With r²SCAN, we obtain for Cu2NiMg4 (R-3m) a formation energy relative to the convex hull of 83 meV per atom, an atomization energy per atom of 2.79 eV/atom, a DOS(E_F) of 0.40 per eV per atom, a bare Sommerfeld coefficient of 6.51 mJ/(mol K²) and a ρ_calc of 4.05 g/cm3.
Calculations on W2Ce3N6 (I4/mmm) with r²SCAN yield a formation energy relative to the convex hull of 0.0 meV per atom, an atomization energy per atom of 6.46 eV/atom, a DOS(E_F) of 0.45 per eV per atom, a bare Sommerfeld coefficient of 11.6 mJ/(mol K²), a ρ_calc of 9.44 g/cm3 and an E_form (SOC) of -1.303 eV/atom.